formula, symmetry, functional, remark, result
hexagonal Rh3Co3W2, "P-6m2, hexagonal", r2SCAN, -, volume of the conventional unit cell (8 atoms) 104.2 Å³
rhombohedral Rb3SbF6, "R3, rhombohedral", r2SCAN+D4, -, volume of the conventional unit cell (hexagonal axes) 610.7 Å³; number of atoms in the cell 30; volume per atom 20.36 Å³
orthorhombic MoTaS4, "Pmm2, orthorhombic", r2SCAN, -, cell volume V 129.7 Å³; number of formula units Z 1; volume per atom 21.61 Å³
cubic AlCr4Ti, "F-43m, cubic", r2SCAN, -, cell volume V 309.8 Å³; number of atoms in the cell 24; volume per atom 12.91 Å³
monoclinic SnHfSi2O7, "C2, monoclinic", r2SCAN, -, unit cell volume 278.5 Å³; number of atoms in the cell 22
alpha-lead dioxide, -, TM, -, unit cell volume (Z = 4) 165.0 Å³
L10 FeNi, -, TPSS, -, volume of the unit cell 21.91 Å³; number of atoms in the cell 2; volume per atom 10.95 Å³
orthorhombic Cu4Y3Si4, "Immm, orthorhombic", r2SCAN, -, volume of the conventional unit cell 368.3 Å³; number of formula units Z 2
orthorhombic chromium hexacarbonyl, "Pnma, orthorhombic", revTPSS, it relaxed far from the starting structure, cell volume 1199 Å³; number of formula units Z 4
rhombohedral In8Sc7LaF48, "R-3, rhombohedral", r2SCAN0, -, volume of the conventional unit cell (hexagonal axes) 3126 Å³; number of atoms in the cell 192
AgGaGeSe4, I-4, WC, -, unit cell volume 341.2 Å³; number of formula units Z 2
MoNBr2, Ama2, r2SCAN+U+rVV10, -, volume of the conventional unit cell 378.1 Å³; number of atoms in the cell 16
monoclinic Sn2PtTi8, "C2/m, monoclinic", r2SCAN, -, unit cell volume (Z = 2) 387.4 Å³
orthorhombic CdBe2S2Se, "Cmc21, orthorhombic", PBEsol, -, unit cell volume 428.1 Å³; number of atoms in the cell 24
trigonal Mg2Pb2SSe3, "P3m1, trigonal", HSE06, -, unit cell volume (8 atoms) 248.3 Å³
trigonal Ni2PtFe3, "P3m1, trigonal", PBEsol, -, unit-cell volume (6 atoms) 71.65 Å³